monoclinic LuAg4 (space group C2/m, No. 12), neutral lutetium vacancy, 30-atom cell, Ag-rich by HSE06 (remark: doubtful: it includes the strain energy of another functional's geometry) => formation energy 1.18 eV
orthorhombic W2VSnS8 (space group Imm2, No. 44), neutral sulfur vacancy (site 4 of 4), 24-atom cell, from the pure elements by r²SCAN (remark: doubtful: it includes the strain energy of another functional's geometry) => formation energy -0.60 eV
trigonal WTi2C2Si (space group P3m1, No. 156), neutral silicon-on-tungsten antisite (3-fold site), 48-atom cell, from the pure elements by r²SCAN => formation energy 1.73 eV
monoclinic Y4Fe3B6 (space group C2/m, No. 12), neutral boron vacancy, site 4h at 0 0.17 0.5, B-rich by r²SCAN => formation energy 2.88 eV
CoAl5 (space group I4/mcm), neutral Al-on-Co antisite, 24-atom cell, Co-rich by OFR2 (remark: doubtful: it includes the strain energy of another functional's geometry) => formation energy 3.27 eV
ZrSnTe4 (space group Imma), neutral Te vacancy (next to 2 Sn and 1 Zr), 24-atom cell, from the pure elements by r²SCAN+SOC (remark: doubtful: it includes the strain energy of another functional's geometry) => formation energy 0.72 eV
tetragonal Ga2AlN3 (space group P-4m2, No. 115), neutral nitrogen vacancy (site 2 of 3), 48-atom cell, from the pure elements by r²SCAN+D4 (remark: doubtful: it includes the strain energy of another functional's geometry) => formation energy 5.25 eV
monoclinic MgIn3Ru4O16 (space group P2, No. 3), neutral oxygen vacancy, O-rich by r²SCAN => formation energy 1.92 eV